Calculations on monoclinic Br6NpSc in C2/m with r²SCAN+rVV10 yield a mean electron mass of 1.30 m_e.

With PBEsol, we obtain for rhombohedral AsBiMg2O6 in R3 (constrained to the Mg2ScBiO6 lattice) a mean electron mass of 0.74 m_e.